DFT results

With r2SCAN+rVV10, we obtain for Ta0.47Lu0.27Hf0.26O2.1 glass (remark: a learned potential made the glass) a mass per unit volume of 8.61 g/cm^3.